According to PBEsol, arsenic substituting for antimony (As<sub>Sb</sub>) in Zn<sub>3</sub>SbI<sub>3</sub> (space group Pm, monoclinic) (1/4 substitution) has a substitution energy of -0.45 eV. According to PBEsol, Fe substituting for Rh (site 1 of 3) in Sc2Ir3Rh3B4 (space group P2/m) (1 in 6) has a substitution energy of 0.44 eV. At the PBEsol level, tellurium substituting for arsenic (Te<sub>As</sub>) in Al<sub>4</sub>PAs<sub>2</sub>Sb (space group Amm2, orthorhombic) (1/12 substitution) (remark: doubtful) shows a substitution energy of 0.74 eV. At the PBEsol level, Se substituting for O (next to 2 Ca and 2 Sn) in CaSnO3 (space group Pnma) (1 in 24) shows a substitution energy of 4.69 eV. At the MACE-MPA-0 (machine-learned potential) level, La substituting for Ba (14-fold site) in Ba3Ag2 (space group R-3) (1 in 18) shows a substitution energy of 0.37 eV. According to r2SCAN, tantalum substituting for scandium (Ta<sub>Sc</sub>) (14-fold site) in intermetallic Mg<sub>5</sub>Sc<sub>3</sub> (space group Cmmm, orthorhombic) (1/12 substitution) has a substitution energy of 1.71 eV. According to LDA, arsenic substituting for tellurium (As<sub>Te</sub>) (site 2 of 4) in W<sub>3</sub>VS<sub>4</sub>Te<sub>4</sub> (space group P3m1, trigonal) (1/16 substitution) (remark: doubtful: it includes the strain energy of another functional's geometry) has a substitution energy of 0.30 eV. According to OFR2, tungsten substituting for rhodium (W<sub>Rh</sub>) in L12 TaRh<sub>3</sub> (1/24 substitution) (remark: doubtful: it includes the strain energy of another functional's geometry) has a substitution energy of 1.26 eV. At the PET-MAD-S 1.6 (machine-learned potential) level, Si substituting for Al in CaScAu4Al2 (space group R-3m) (1 in 8) shows a substitution energy of 0.70 eV. According to PET-MAD-S 1.6 (machine-learned potential), Hf substituting for Nb in Nb2PdAl3 (space group P63/mmc) (1 in 12) has a substitution energy of -0.15 eV. According to PBEsol, zinc substituting for ruthenium (Zn<sub>Ru</sub>) in CsCl-type ruthenium monosilicide (space group Pm-3m, cubic) (1/16 substitution) has a substitution energy of 3.20 eV. According to PET-OMat-S+D3(BJ) (machine-learned potential), phosphorus substituting for antimony (P<sub>Sb</sub>) in Bi<sub>2</sub>Sb<sub>2</sub>STe<sub>5</sub> (space group P-1, triclinic) (1/6 substitution) has a substitution energy of 0.90 eV. At the HSE06 level, zinc substituting for gallium (Zn<sub>Ga</sub>) in intermetallic Ca<sub>6</sub>MgGa (space group C2/m, monoclinic) (1/4 substitution) shows a substitution energy of 0.66 eV. At the r2SCAN level, manganese substituting for platinum (Mn<sub>Pt</sub>) (site 1 of 2) in intermetallic Ba<sub>6</sub>Pt<sub>2</sub>PdAu (space group R3, rhombohedral) (1/6 substitution) shows a substitution energy of 3.03 eV. At the SevenNet-l3i5 (machine-learned potential) level, magnesium substituting for calcium (Mg<sub>Ca</sub>) in calcium hexafluoroplatinate (CaPtF<sub>6</sub>) (space group R-3, rhombohedral) (1/4 substitution) shows a substitution energy of 1.69 eV. At the HSE06 level, carbon substituting for oxygen (C<sub>O</sub>) (site 1 of 4) in CA2 (CaAl<sub>4</sub>O<sub>7</sub>) (space group C2/c, monoclinic) (1/28 substitution) shows a substitution energy of 8.86 eV. According to HSE06, hafnium substituting for yttrium (Hf<sub>Y</sub>) (5-fold site) in Y<sub>4</sub>C<sub>5</sub> (yttrium carbide) (space group Pbam, orthorhombic) (1/16 substitution) has a substitution energy of -0.54 eV. According to LDA, arsenic substituting for tellurium (As<sub>Te</sub>) in Cd<sub>2</sub>HgSeTe<sub>2</sub> (space group C2, monoclinic) (1/8 substitution) (remark: doubtful: it includes the strain energy of another functional's geometry) has a substitution energy of 0.96 eV. According to TM, sulfur substituting for oxygen (S<sub>O</sub>) in aluminum monoxycarbide (Al<sub>2</sub>CO) (space group I-42d, tetragonal) (1/8 substitution) has a substitution energy of 4.12 eV. At the MS-B86bl level, phosphorus substituting for oxygen (P<sub>O</sub>) (site 2 of 4) in Ga<sub>2</sub>GeO<sub>5</sub> (space group Pnnm, orthorhombic) (1/20 substitution) (remark: doubtful: it includes the strain energy of another functional's geometry) shows a substitution energy of 5.04 eV. According to PET-OMAD-S (machine-learned potential), carbon substituting for sulfur (C<sub>S</sub>) in titanium(II) sulfide (TiS) (space group P6<sub>3</sub>/mmc, hexagonal) (1/18 substitution) has a substitution energy of 2.62 eV. According to r2SCAN+rVV10, copper substituting for silicon (Cu<sub>Si</sub>) in B20 cobalt monosilicide (space group P2<sub>1</sub>3, cubic) (1/16 substitution) has a substitution energy of 1.68 eV. According to SG4, Al substituting for Sn in TiSnSe4 (space group P-3m1) (1 in 6) (remark: doubtful: it includes the strain energy of another functional's geometry) has a substitution energy of -0.70 eV. At the r2SCAN+rVV10 level, indium substituting for tin (In<sub>Sn</sub>) (site 1 of 2) in PbSn<sub>3</sub>Te<sub>4</sub> (lead tin telluride) (space group Cmmm, orthorhombic) (1/12 substitution) (remark: doubtful: it includes the strain energy of another functional's geometry) shows a substitution energy of -0.03 eV. According to r2SCAN, tungsten substituting for zirconium (W<sub>Zr</sub>) in Zr<sub>4</sub>Nb<sub>2</sub>C<sub>3</sub>N<sub>3</sub> (space group C2/m, monoclinic) (1/12 substitution) has a substitution energy of 3.37 eV. According to PBEsol, zinc substituting for cadmium (Zn<sub>Cd</sub>) in CsAgCdTe<sub>2</sub> (cesium silver cadmium telluride) (space group I-4m2, tetragonal) (1/5 substitution) has a substitution energy of 0.11 eV. At the HSE06 level, As substituting for Te (next to 2 Hg and 2 Zn) in HgZn3Te4 (space group Pmm2) (1 in 16) (remark: doubtful: it includes the strain energy of another functional's geometry) shows a substitution energy of 1.45 eV. At the PBEsol level, niobium substituting for tungsten (Nb<sub>W</sub>) (7-fold site) in MoW<sub>2</sub>O<sub>8</sub> (molybdenum tungsten oxide) (space group Amm2, orthorhombic) (1/6 substitution) shows a substitution energy of -2.10 eV. According to PBEsol, tin substituting for tellurium (Sn<sub>Te</sub>) in stannite Cu<sub>2</sub>ZnSiTe<sub>4</sub> (1/16 substitution) has a substitution energy of 1.43 eV. According to LDA, tungsten substituting for gallium (W<sub>Ga</sub>) in cubic gallium(III) nitride (1/16 substitution) (remark: doubtful: it includes the strain energy of another functional's geometry) has a substitution energy of 4.69 eV. At the HSE06 level, Rb substituting for K in KNbO3 (space group Fd-3m) (1 in 8) shows a substitution energy of 0.22 eV. At the PET-MAD-S 1.6+D3(BJ) (machine-learned potential) level, phosphorus substituting for selenium (P<sub>Se</sub>) (site 5 of 5) in HfPt<sub>2</sub>SSe<sub>5</sub> (space group P3m1, trigonal) (1/20 substitution) shows a substitution energy of 1.76 eV.